At the r2SCAN level, NaCl-type CeN shows a cell volume of 131.1 Å³ and a number of formula units Z of 4.